Co8Mn4GeSi3 [No. 166]
functional: r²SCAN
normalized volume derivative of the magnetic moment, (V/M)(dM/dV): 0.27
bulk modulus: 231 GPa

Rb2CaCl2I2 [I4/mmm], at 4.5 GPa
functional: r²SCAN
lowest zone-center optical phonon frequency (negative if imaginary): 40.15 cm⁻¹
direction-averaged optical dielectric constant: 3.109
direction-averaged n(0): 1.763
n_e − n_o: 0.049

thallium bismuth telluride (TlBiTe2) [No. 166], Te-on-Tl antisite defect
functional: r2SCAN+rVV10 with HSE06 band edges
remark: further charges may be stable
(1+/0) charge transition level above the VBM: 0.67 eV
(1+/0) charge transition level below the CBM: 0.00 eV

Ni6RuGa [Fmmm]
functional: r²SCAN
density of states at the Fermi level: 0.88 per eV per atom

TlDyTe2 [R-3m]
functional: r2SCAN+rVV10
conduction-band effective mass parallel to the ab plane: 0.39 m_e
m_e* along c: 5.0 m_e

Ca3CuAg2 [Pnma], (201) surface
functional: r2SCAN+rVV10
WF: 3.19 eV

Nb3Ca13Si8O36 [No. 1]
functional: r²SCAN
formation energy relative to the convex hull: 12 meV atom⁻¹
atomization energy per atom: 6.35 eV per atom
mass per unit volume: 3.41 g/cc

merwinite (tricalcium magnesium disilicate), (101) facet, Ca termination above Ca2O2
functional: r²SCAN
surface energy per unit area: 1.22 J/m2

InLa15Si24O72 [No. 1]
functional: HSE
calculated E_gap: 5.86 eV

RuTa [No. 123], ε = +1.5% along [001], all other strain components zero
functional: GGA-PBEsol
reflectance (589 nm): 54.12 %
index of refraction at 589 nm: 4.384
imaginary part of the refractive index at 589 nm: 3.039
index of refraction at 193 nm: 1.252
imaginary part of the refractive index at 193 nm: 3.168

ZnGdCsTe3 [No. 63]
functional: HSE06+D3
heat of formation: -1.27 eV per atom

FeRbO6I (11-20) [No. 149], 10.1 Å thin film
functional: r2SCAN+rVV10
remark: doubtful: the run may have ended in a false, metastable or unconverged electronic or spin state
maximum local spin moment: 3.291 μ_B

TiPbO4 [No. 109]
functional: r2SCAN+DMFT at 600 K, paramagnetic
maximum DMFT instantaneous local moment √⟨m_z²⟩: 1.11 μ_B
largest long-lived local moment along one axis in paramagnetic DMFT: 0.05 μ_B
paramagnetic bandgap E_g calculated with DMFT: 2.4 eV

Ga10PdLa2 (101) [No. 139], Ga termination above Ga, Ga, Ga and La
functional: r²SCAN
surface energy per unit area: 0.93 J/m2

WLu2O6 [No. 19], Mg atom occupying a Lu lattice site, Wyckoff position 4a (0.01, 0.1, 0.47)
functional: r2SCAN with HSE06 band edges
zero-phonon transition energy for electron capture by the q = 0 defect: 3.86 eV
lattice relaxation energy for electron capture by the 0 charge state: 1.48 eV
average phonon energy for electron capture in charge state 0: 47 meV
lower bound on the Huang–Rhys factor S for electron capture in charge state 0: 31.9
classical electron capture barrier ΔE_b (initial charge 0): 0.95 eV
luminescence peak if a centre of charge 0 captures an electron radiatively: 2.38 eV

USc2Cs3S6 [No. 12]
functional: r2SCAN+rVV10
U spin moment magnitude (with SOC): 2.30 μ_B
total spin moment (SOC included): 2.87 μB per formula unit

MgTiO3 [C2/m]
functional: GGA-PBEsol
static k value: 10.1
experiment: MgTiO3 (R-3): static permittivity 17 (ceramic, at 5 GHz)

NiAs-type aluminum arsenide [No. 194]
functional: PET-OMAD-S (machine-learned potential)
heat of formation: -0.26 eV per atom
experiment: AlAs (F-43m): formation enthalpy -29 kcal/mol

Zr2AgZn [P4/mmm]
functional: SOGGA
calculated E_gap: 0.00 eV

Ga3Sr3Ge2SbO14 [No. 150], neutral Ge-site vacancy, Ge-rich chemical potentials
functional: r²SCAN
change in net magnetisation: 0.0 μ_B

MgCu5 [P-62m]
functional: r²SCAN
Im ε_inter at ħω = 3 eV: 6.2
Im ε_inter at ħω = 5 eV: 6.0

Mg2AlGe [P21/m]
functional: r²SCAN
Im ε_inter at ħω = 0.5 eV: 28
Im ε_inter at ħω = 0.75 eV: 33
Im ε_inter at ħω = 1 eV: 32
Im ε_inter at ħω = 1.25 eV: 34
Im ε_inter at ħω = 1.5 eV: 37
Im ε_inter at ħω = 2 eV: 44

Co2HoSi2 [No. 139]
functional: r²SCAN
magnetization M: 0.81 μB per atom

Cr2Ca6N6H [No. 148]
functional: r²SCAN
hole effective mass in the ab plane: 5.8 m_e
hole effective mass along c: 11 m_e

SnO2(100) (P4_2/mnm) grown on Zr3N4(101) (Pnma)
functional: r2SCAN+rVV10 with HSE06 band edges
hole barrier from SnO2 into Zr3N4: -2.29 eV
electron barrier from Zr3N4 into SnO2: -1.39 eV

TiCu2S4 (011) [No. 74], half a layer of CuTi2 termination above 3 S
functional: r²SCAN
isotropic part of the surface stress tensor (positive for tension): -0.7 N/m

six-layer hexagonal barium ruthenate, at 600 kelvin
functional: r²SCAN
remark: metallic, and in good metals electrons carry most of the heat; the lattice part leaves out scattering by electrons, so may be too high
phononic part of the thermal conductivity for heat flow along the crystallographic a axis: 1.6 W/m·K
lattice thermal conductivity along [010]: 1.6 W/m·K
LTC along the c-axis: 1.5 W/m·K

CuLuO2 [No. 166], -1% equibiaxial strain in (10-10)
functional: MS0
strain energy: 3.472 meV atom⁻¹
mean biaxial stress (tension positive): -3.115 GPa

BiGa2MnO8 [No. 65]
functional: PBEsol+DMFT
calculated E_gap: 0.00 eV

RuSrO4 [No. 13]
functional: r²SCAN
cell volume per atom: 13.7 A^3/atom

CoHPO4·H2O [No. 148]
functional: r2SCAN+U
formation energy relative to the convex hull: 0.0 meV atom⁻¹
mass per unit volume: 3.06 g/cc

GaCuMgSr [No. 160]
functional: r2SCAN+SOC
density of states within about 0.2 eV of the Fermi energy: 0.556 states/eV per atom